DFT results

r2SCAN and HSE06 gives CsAgAlF₆ (space group Pnma) (remark: has imaginary modes) a clamped-ion dielectric permittivity ε(∞) of 2.46, an index of refraction of 1.57, a birefringence of 0.181, a reflectivity below the band gap of 0.049, an electronic polarisability of 10.7 Å³ per formula unit and a highest longitudinal-optic (LO) polar mode frequency of 672 cm⁻¹.
r2SCAN and HSE06 predicts that Gd₂W₂O₉ (space group P1̄) has a clamped-ion dielectric permittivity ε(∞) of 4.32, an ionic permittivity of 16.9, an index of refraction of 2.08, a birefringence of 0.180, a reflectivity below the band gap of 0.123 and an electronic polarisability of 20.5 Å³ per formula unit.
r²SCAN predicts that LaIn3S6 (space group P21/m) has a clamped-ion dielectric permittivity ε(∞) of 7.57, an ionic permittivity of 13.3, an index of refraction of 2.75, a birefringence of 0.112, a reflectivity below the band gap of 0.218 and an electronic polarisability of 37.1 Å³ per formula unit.
r²SCAN predicts that NaLi₃(NH₂)₄ (space group I4̄) has a clamped-ion dielectric permittivity ε(∞) of 2.48, an ionic permittivity of 2.97, an index of refraction of 1.57, a birefringence of 0.012, a reflectivity below the band gap of 0.050 and an electronic polarisability of 11.3 Å³ per formula unit.